Calculations on a random alloy of Ni0.5Mn0.5WO4 in P2/c with r²SCAN+U yield a mean first-shell distance R for Ni–O pairs of 2.08 Å and a mean first-shell distance R for Mn–O pairs of 2.15 Å.
With r²SCAN+rVV10, we obtain for a chemically disordered alloy of Pb0.629Cd0.371Se in Fm-3m a mean first-shell distance R for Pb–Se pairs of 3.04 Å and a mean first-shell distance R for Cd–Se pairs of 2.89 Å.
With r2SCAN, we obtain for a chemically disordered alloy of Co2Fe0.25Hf0.75Al in Fm-3m a mean first-shell distance R for Co–Fe pairs of 2.49 Å and a mean first-shell distance R for Co–Hf pairs of 2.59 Å.